Simulation summary

| Formula | Symmetry | Theory | Powder d [pm/V] | Largest d with pump and harmonic polarised alike [pm/V] | Miller ratio [pm/V] |
|---|---|---|---|---|---|
| LaNb<sub>7</sub>O<sub>19</sub> | P321, trigonal | r2SCAN | 0.74 | 1.08 | 0.007 |